Within hybrid DFT (HSE06), BiSnIn5Sb2Te [P1, #1] is found to have a conventional cell volume of 363.5 Å³, a number of formula units Z of 1 and a volume per atom of 36.35 Å³. Within r²SCAN+rVV10, Al3GaAs4 [P3m1, #156] is found to have a cell volume V of 181.4 Å³, a number of atoms in the cell of 8 and a volume per atom of 22.67 Å³. Within EAM (force field), Pt2Co [I4/mmm, #139] is found to have a unit cell volume of 81.61 Å³ and a number of formula units Z of 2. Within WC, InZnAsSe [R3m, #160] is found to have a unit cell volume (hexagonal axes, 12 atoms) of 312.8 Å³. Pt7Co2 [P-31m, #162] was studied in DFT-PBEsol, where its cell volume equals 128.1 Å³ and its number of formula units Z equals 1. Within r²SCAN+rVV10, YMn2O5 [Pbam] is found to have a unit-cell volume of 344.3 Å³, a number of formula units Z of 4 and a volume per atom of 10.76 Å³. Sc3SrAs3 [P4/nmm, #129] was studied in DFT (r2SCAN), where its volume of the unit cell equals 329.3 Å³ and its number of formula units Z equals 2. Within vdW-DF2, Ni4LaSr [F-43m, #216] is found to have a volume of the unit cell of 444.5 Å³, a number of formula units Z of 4 and a volume per atom of 18.52 Å³. Zn2Th3La [Fmm2, #42] was studied in DFT-PBEsol, where its conventional cell volume (Z = 4) equals 621.8 Å³ and its volume per atom equals 25.91 Å³. Within DFT (r2SCAN), Pt3Zr7 [P63mc, #186] is found to have a conventional cell volume (Z = 2) of 432.8 Å³. Within DFT-PBEsol, InSc3 [Pm-3m, #221] is found to have a unit-cell volume of 88.87 Å³, a number of atoms in the cell of 4 and a volume per atom of 22.22 Å³. TiTa3C [Pm] was studied in DFT (r2SCAN), where its volume of the conventional unit cell equals 307.6 Å³, its number of formula units Z equals 4 and its volume per atom equals 15.38 Å³. Within DFT (r2SCAN), anti-NiAs-type NbN is found to have a unit cell volume of 43.62 Å³ and a number of formula units Z of 2. rock-salt GeS [Fm-3m] was studied in DFT-PBE, where its volume of the unit cell (Z = 4) equals 160.2 Å³ and its volume per atom equals 20.03 Å³. Within DFT-PBEsol, Fe2CoNi5 [P2/m] is found to have a cell volume (8 atoms) of 84.74 Å³ and a volume per atom of 10.59 Å³. Within DFT (r2SCAN), PtBaRaK [P3m1, #156] is found to have a conventional cell volume of 218.0 Å³, a number of formula units Z of 1 and a volume per atom of 54.51 Å³. Mn2HfMg [I4/mmm, #139] was studied in DFT (r2SCAN), where its unit-cell volume equals 142.5 Å³ and its number of atoms in the cell equals 8. Within DFT (r2SCAN), CsRb3Se2 [P-4m2] is found to have a conventional cell volume of 271.4 Å³, a number of atoms in the cell of 6 and a volume per atom of 45.23 Å³. Ta2SrSb2O11 [Cm, #8] was studied in DFT-PBEsol, where its unit cell volume (Z = 2) equals 495.9 Å³. Within DFT-PBEsol, In2CaTe [P4/mmm, #123] is found to have a unit cell volume (12 atoms) of 351.2 Å³. Within rev-vdW-DF2, Bi2MoWI2 [P-6m2, #187] is found to have a volume of the unit cell (6 atoms) of 152.6 Å³. Within r²SCAN+D3(BJ), GaIn3S4 [Pm, #6] is found to have a cell volume (8 atoms) of 200.2 Å³. Within DFT (r2SCAN), Bi2Pd8Sc [C2/m, #12] is found to have a unit cell volume (Z = 2) of 382.1 Å³ and a volume per atom of 17.37 Å³. Within r²SCAN+rVV10, PtLa2I2 [R-3m, #166] is found to have a conventional cell volume (hexagonal axes, Z = 3) of 527.8 Å³.